[r2SCAN+rVV10] AlTe in R3m, No. 160: volume of the conventional unit cell (hexagonal axes) = 375.5 Å³, number of atoms in the cell = 12
[r2SCAN meta-GGA] CdZn3Te4 in R3m: volume of the conventional unit cell (hexagonal axes) = 724.1 Å³, number of formula units Z = 3
[r2SCAN meta-GGA] YCoNiAs₂ in P4/nmm, No. 129: volume of the conventional unit cell = 156.0 Å³, number of atoms in the cell = 10
[optB86b-vdW] SnO in P2₁/c, No. 14: volume of the conventional unit cell = 157.2 Å³, number of atoms in the cell = 8
[r2SCAN meta-GGA] Si2BP in Pca21: volume of the conventional unit cell (Z = 4) = 245.4 Å³, volume per atom = 15.34 Å³
[HSE06 hybrid DFT] Er2TeO6 in P42/mnm: volume of the conventional unit cell (Z = 2) = 238.1 Å³, volume per atom = 13.23 Å³
[N12] FrPbF₃ in R3c, No. 161: volume of the conventional unit cell (hexagonal axes, Z = 6) = 678.3 Å³
[DFT (PBE)] InVC2 in R3m: volume of the conventional unit cell (hexagonal axes, 12 atoms) = 170.5 Å³
[DFT (PBE)] ilmenite-type ZnSiO3 in R-3: volume of the conventional unit cell (hexagonal axes, Z = 6) = 280.4 Å³
[PET-MAD-S 1.6 (machine-learned potential)] MgZrH₆ in R3̄m, No. 166: volume of the conventional unit cell (hexagonal axes) = 162.3 Å³, number of formula units Z = 3, volume per atom = 6.764 Å³
[r2SCAN meta-GGA] Sc3AuO in Imma: volume of the conventional unit cell = 332.6 Å³, number of atoms in the cell = 20
[PET-MAD-S 1.6 (machine-learned potential)] Zn2TiO4 in Fd-3m: volume of the conventional unit cell = 600.4 Å³, number of formula units Z = 8, volume per atom = 10.72 Å³